Calculated properties

## InGeO₃ (P-31m, #162)
r2SCAN+rVV10 results
unit cell volume (Z = 2): 144.9 Å³

## niobium molybdenum oxide (Nb₃MoO₈) (Cmmm, #65)
PET-OMat-S (machine-learned potential) results
unit cell volume: 297.9 Å³
number of atoms in the cell: 24
volume per atom: 12.41 Å³

## TaWMoC3 (R3)
PBEsol results
unit cell volume (hexagonal axes, 18 atoms): 190.6 Å³

## Ga₄In₂PSb₅ (P3m1, #156)
PET-MAD-S 1.6 (machine-learned potential) results
unit cell volume: 353.5 Å³
number of atoms in the cell: 12

## MoF5 (C2/m)
rev-vdW-DF2 results
unit cell volume (Z = 8): 668.6 Å³

## Tb₂O₂Te (I4/mmm, #139)
PBE results
unit cell volume (10 atoms): 196.7 Å³

## Zn2InSbN4 (Pmn21)
HSE06 results
unit cell volume (16 atoms): 215.5 Å³

## indium gallium aluminum arsenide (InGa₂AlAs₄) (I-42m, #121)
PET-MAD-S 1.6 (machine-learned potential) results
unit cell volume: 386.4 Å³
number of formula units Z: 2

## niobium molybdenum oxide (Nb₂MoO₆) (P-31c, #163)
PET-OMAD-S (machine-learned potential) results
unit cell volume: 201.3 Å³
number of formula units Z: 2
volume per atom: 11.18 Å³

## NbRuCo (P63/mmc)
r2SCAN results
unit cell volume (6 atoms): 81.71 Å³
volume per atom: 13.62 Å³

## SnMoSe4 (P-6m2)
rev-vdW-DF2 results
unit cell volume (6 atoms): 137.8 Å³
volume per atom: 22.97 Å³

## barium platinum tin germanide (BaPtSnGe₂) (Fmm2, #42)
r2SCAN results
unit cell volume (20 atoms): 470.3 Å³
volume per atom: 23.52 Å³